Simulation summary

compound, space group, method, result
Nb3LaS6, P6_322, r²SCAN+rVV10, unit-cell volume (Z = 2) 425.4 Å³
Cd2LiAg3, P-3m1, GGA-PBEsol, unit-cell volume (6 atoms) 104.1 Å³
Mo6V5Ti, Immm, r²SCAN, unit-cell volume 347.8 Å³; number of formula units Z 2
AuLiTe, F-43m, r²SCAN, unit-cell volume (Z = 4) 267.8 Å³; volume per atom 22.32 Å³